Computed values

When LiFe6Ge4 in R-3m is calculated with r2SCAN meta-GGA, the shear modulus is 68 GPa and the Young's modulus of elasticity is 172 GPa.

When the Cu3SnTe4 (211) surface in No. 121 is calculated with r2SCAN+rVV10, the surface energy per unit area is 0.60 J/m².